Calculated properties

1. Cu2CaK2Br6 [C2/m]: r2SCAN+rVV10 shifted to the HSE06 gap RI (long-wavelength limit) 1.78, ε_inf 3.17, refractive index at 589 nm 1.82, birefringence in the long-wavelength limit 0.047, birefringence at a wavelength of 589 nm 0.047, Abbe number Vd 26
2. Mg2CaAs2 [P-3m1]: r²SCAN thermal-expansion term (dE_g/dT)_TE at room temperature 0.08 meV/K, ΔEg from zero-point lattice expansion 6 meV, thermal expansion (TE) correction to the static-lattice bandgap at room temperature 25 meV
3. Hf2ON2 [P1]: r2SCAN shifted to the HSE06 gap absorption threshold for vertical transitions at α = 1 μm⁻¹ 3.60 eV, calculated excess of the optical onset over the energy gap 0.57 eV, absorption threshold for vertical transitions at α = 10 μm⁻¹ 4.16 eV, direct optical absorption coefficient α at λ = 589 nm 0.00 per μm, η_max of an ideal 0.5 μm thick solar cell (direct transitions only) 1.3 %
4. Mo3WTa2 [Amm2]: Ziman's formula (on r2SCAN's electron-phonon coupling, with PBEsol's spin-orbit correction) (1/ρ)(dρ/dT) of the phonon-limited resistivity at room temperature in r2SCAN with any SOC correction 0.375 % per K
5. TaCuLi2S4 [P-42m]: r²SCAN volumetric mass density 3.18 g/cm3, energy relative to competing phases 34 meV atom⁻¹, cohesive energy per atom 4.48 eV per atom
6. Pt3Zn2O8 [C2/m]: r²SCAN shortest Zn–O bond length 1.94 Å, shortest Pt–O bond length 1.99 Å
7. AlInSc2N4 [C2/m]: HSE calculated VBM–CBM gap 2.77 eV
8. C9H7NO4Zn [C2/c], O monovacancy, 8f site, fractional coordinates 0.06, 0.1, 0.57: r2SCAN+rVV10 with HSE06 band edges trap level Et − Ev (2+/+) 0.58 eV, trap depth Ec − Et (2+/+) 4.11 eV, trap level Et − Ev (+/0) 2.01 eV, trap depth Ec − Et (+/0) 2.68 eV, trap level Et − Ev (0/-) 4.17 eV, trap depth Ec − Et (0/-) 0.52 eV